DFT results

According to optB88-vdW, SrCuGe [P63/mmc] has a unit cell volume (6 atoms) of 145.3 Å³. At the r2SCAN level, Al5As3Bi2 [R3m, no. 160] shows a unit cell volume (hexagonal axes, 30 atoms) of 790.0 Å³. At the HSEsol level, CaTlBr3 [Pnma, no. 62] shows a unit cell volume of 651.2 Å³, a number of formula units Z of 4 and a volume per atom of 32.56 Å³. According to HSE06, Pb3MgS2Se2 [R3m, no. 160] has a unit cell volume (hexagonal axes) of 616.3 Å³ and a number of formula units Z of 3.